Compound & Symmetry & Theory & Result \\
\hline
BaZrN2 & P4/nmm & r²SCAN & rms displacement at 298 K (Ba, c) 0.092 Å; rms displacement at 298 K (Ba, perpendicular to c) 0.097 Å; rms displacement at 298 K (Zr, c) 0.065 Å; rms displacement at 298 K (Zr, perpendicular to c) 0.062 Å; rms displacement at 298 K (N, c) 0.096 Å; rms displacement at 298 K (N, perpendicular to c) 0.094 Å \\
Co2YBaO5 & P1, No. 1 & r²SCAN+U & rms displacement at 298 K (Ba, a) 0.100 Å; rms displacement at 298 K (Ba, b) 0.081 Å; rms displacement at 298 K (Ba, c) 0.082 Å; rms displacement at 298 K (Y, a) 0.074 Å; rms displacement at 298 K (Y, b) 0.070 Å; rms displacement at 298 K (Y, c) 0.071 Å \\
TaAg3S4 & Pmn21, No. 31 & r²SCAN & rms displacement at 298 K (S, a) 0.169 Å; rms displacement at 298 K (S, b) 0.167 Å; rms displacement at 298 K (S, c) 0.157 Å \\
Ba2P2O7 & Pnma & r²SCAN & rms displacement at 298 K (O, a) 0.111 Å; rms displacement at 298 K (O, b) 0.116 Å; rms displacement at 298 K (O, c) 0.109 Å \\
IrAsSe & Pca21, No. 29 & r²SCAN & rms displacement at 298 K (Se, a) 0.056 Å; rms displacement at 298 K (Se, b) 0.056 Å; rms displacement at 298 K (Se, c) 0.056 Å \\
ZnNaHP2O7 & P-1, No. 2 & r²SCAN & rms displacement at 298 K (Na, a) 0.168 Å; rms displacement at 298 K (Na, b) 0.153 Å; rms displacement at 298 K (Na, c) 0.122 Å; rms displacement at 298 K (Zn, a) 0.091 Å; rms displacement at 298 K (Zn, b) 0.086 Å; rms displacement at 298 K (Zn, c) 0.101 Å \\
GeSi2As3 & C2/m, No. 12 & r²SCAN+rVV10 & rms displacement at 298 K (Ge, a) 0.128 Å; rms displacement at 298 K (Ge, b) 0.091 Å; rms displacement at 298 K (Ge, c) 0.114 Å; rms displacement at 298 K (Si, a) 0.113 Å; rms displacement at 298 K (Si, b) 0.091 Å; rms displacement at 298 K (Si, c) 0.102 Å \\
Ru2EuSi2 & I4/mmm, No. 139 & r²SCAN & rms displacement at 298 K (Eu, c) 0.076 Å; rms displacement at 298 K (Eu, perpendicular to c) 0.080 Å; rms displacement at 298 K (Ru, c) 0.070 Å; rms displacement at 298 K (Ru, perpendicular to c) 0.056 Å; rms displacement at 298 K (Si, c) 0.080 Å; rms displacement at 298 K (Si, perpendicular to c) 0.065 Å \\
CrNaSe2 & R-3m, No. 166 & r²SCAN & rms displacement at 298 K (Na, c) 0.123 Å; rms displacement at 298 K (Na, perpendicular to c) 0.133 Å; rms displacement at 298 K (Cr, c) 0.090 Å; rms displacement at 298 K (Cr, perpendicular to c) 0.077 Å; rms displacement at 298 K (Se, c) 0.090 Å; rms displacement at 298 K (Se, perpendicular to c) 0.085 Å \\
GaPdZnO4 & C2/m, No. 12 & r²SCAN & rms displacement at 298 K (Zn, a) 0.072 Å; rms displacement at 298 K (Zn, b) 0.081 Å; rms displacement at 298 K (Zn, c) 0.078 Å; rms displacement at 298 K (Pd, a) 0.058 Å; rms displacement at 298 K (Pd, b) 0.060 Å; rms displacement at 298 K (Pd, c) 0.064 Å \\
Ca6TeSe5 & C2/m & r²SCAN+rVV10 & rms displacement at 298 K (Ca, a) 0.098 Å; rms displacement at 298 K (Ca, b) 0.098 Å; rms displacement at 298 K (Ca, c) 0.098 Å; rms displacement at 298 K (Te, a) 0.089 Å; rms displacement at 298 K (Te, b) 0.090 Å; rms displacement at 298 K (Te, c) 0.090 Å \\
AlTaO4 & P21/c & r²SCAN & rms displacement at 298 K (O, a) 0.067 Å; rms displacement at 298 K (O, b) 0.070 Å; rms displacement at 298 K (O, c) 0.069 Å \\